Simulation summary

We ran PBEsol on Zr4HfN5 (space group No. 87) and found that its net moment per formula unit is 0.00 μB.
We ran LDA on Bi2FeIrO8 (space group No. 65) and found that its net moment per formula unit is 4.27 μB.
We ran r2SCAN on zinc diphosphide (space group No. 33) and found that its magnetic moment per formula unit is 0.00 μB.
We ran PBE on FeY3O6 (space group No. 36) and found that its magnetic moment is 0.00 μB/formula unit.
When Zr16N17 (space group No. 2) is calculated with r2SCAN, the total spin moment per formula unit is 0.00 μB.
We ran r2SCAN on Be2Si2As3P (space group No. 5) and found that its total magnetic moment per formula unit is 0.00 μB.
When Np2La2O7 (space group No. 227) is calculated with r2SCAN, the total magnetic moment per formula unit is 6.00 μB.
We ran r2SCAN on Zn5Cr (space group No. 189) and found that its total magnetic moment per formula unit is 4.19 μB.
We ran LDA (VWN) on MnSSe (space group No. 10) (remark: another spin order may be lower) and found that its magnetic moment is 2.64 μB per formula unit.
We ran r2SCAN on RuMnCrGe (space group No. 216) and found that its magnetic moment is 1.03 μB per formula unit.
When FeKSe2 (space group No. 15) is calculated with r2SCAN, the magnetic moment is 0.00 μB per formula unit.
When InLa3B (space group No. 221) is calculated with r²SCAN+rVV10, the magnetic moment is 0.00 μB per formula unit.
We ran PBE on UB12 (space group P-3m1) and found that its magnetic moment is 0.00 μB per formula unit.
When Co2Fe2SiGe (space group No. 31) is calculated with vdW-DF-cx (remark: another spin order may be lower), the total magnetic moment is 5.32 μB/formula unit.
We ran r2SCAN on TbCuSn (space group P63mc) (remark: 4f moments left out) and found that its total spin moment is 0.00 μB per formula unit.
We ran r²SCAN+rVV10 on VMnTl2I6 (space group No. 225) and found that its magnetic moment per formula unit is 8.0 μB.
When TiGaGe (space group Cmcm) is calculated with r2SCAN, the total magnetic moment per formula unit is 0.00 μB.
We ran r²SCAN+rVV10 on 1T-Sc2CCl2 (space group P-3m1) and found that its total spin moment is 0.00 μB/formula unit.
We ran r²SCAN+rVV10 on CuY2KS4 (space group No. 63) and found that its magnetic moment is 0.00 μB/formula unit.
When FeSi-type manganese silicide is calculated with LDA, the total magnetic moment is 0.59 μB/formula unit.
When MgY (space group No. 65) is calculated with r2SCAN, the total spin moment is 0.00 μB/formula unit.
When CoIn4Ni8 (space group C2/m) is calculated with PBEsol (remark: another spin order may be lower), the net magnetic moment is 2.43 μB/formula unit.
We ran r2SCAN on InLi6N3 (space group No. 2) and found that its magnetic moment is 0.00 μB per formula unit.
When HgNa2GeTe4 (space group No. 121) is calculated with HSE06, the total spin moment per formula unit is 0.00 μB.
We ran r2SCAN on Sc3Ir4Al (space group Pmmm) and found that its total spin moment is 0.00 μB per formula unit.
When In3Tl3Se2S4 (space group No. 12) is calculated with r2SCAN, the magnetic moment per formula unit is 0.00 μB.
When Ti8S3 (space group No. 12) is calculated with r2SCAN, the magnetic moment per formula unit is 0.07 μB.
We ran r²SCAN+rVV10 on stannous selenide (space group No. 63) and found that its magnetic moment is 0.00 μB per formula unit.
We ran r²SCAN+rVV10 on ZnCdHg2Se4 (space group No. 111) and found that its total spin moment is 0.00 μB/formula unit.
We ran r2SCAN on CuNi3 (space group No. 187) and found that its net moment is 0.00 μB/formula unit.
When Li3Ir2Sn3 (space group R3m) is calculated with r2SCAN, the total spin moment is 0.00 μB per formula unit.
When AlInO3 (space group No. 194) is calculated with HSE06, the magnetic moment is 0.00 μB/formula unit.